Within DFT (PBEsol), SnSi7 in R3m is found to have a unit cell volume (hexagonal axes, 24 atoms) of 518.8 Å³. Within r2SCAN meta-GGA, TaNi3 in I4/mmm, no. 139 is found to have a unit cell volume of 192.6 Å³ and a number of formula units Z of 4. RbCu3S2 in C2/m, no. 12 was studied in HSEsol, where its unit cell volume (Z = 4) equals 438.2 Å³. ThNBr in P4/nmm, no. 129 was studied in PET-MAD-S 1.6 (machine-learned potential), where its unit-cell volume (6 atoms) equals 130.9 Å³. MgZnO2 in P3m1, no. 156 was studied in r2SCAN+rVV10, where its volume of the conventional unit cell (4 atoms) equals 46.89 Å³. Within r2SCAN+U, scheelite-type SrWO4 is found to have a cell volume of 352.1 Å³ and a number of atoms in the cell of 24. Ru3Ge2 in P-3m1, no. 164 was studied in PET-MAD-S 1.6 (machine-learned potential), where its volume of the unit cell equals 75.19 Å³, its number of atoms in the cell equals 5 and its volume per atom equals 15.04 Å³. Within PET-OMat-S (machine-learned potential), Ga4Bi3SbS8 in R-3m, no. 166 is found to have a volume of the conventional unit cell (hexagonal axes) of 1153 Å³, a number of atoms in the cell of 48 and a volume per atom of 24.02 Å³. NbW2HfSe8 in Pmm2, no. 25 was studied in r2SCAN+rVV10, where its unit-cell volume equals 265.0 Å³ and its number of formula units Z equals 1. TiTa2Co2Si3 in Cmcm was studied in DFT (PBE), where its volume of the unit cell equals 441.9 Å³, its number of atoms in the cell equals 32 and its volume per atom equals 13.81 Å³. Co3RuPd2 in P21/m, no. 11 was studied in r2SCAN meta-GGA, where its unit-cell volume (Z = 2) equals 154.7 Å³. ScCo2B2 in Fddd, no. 70 was studied in r2SCAN meta-GGA, where its volume of the unit cell (40 atoms) equals 440.6 Å³.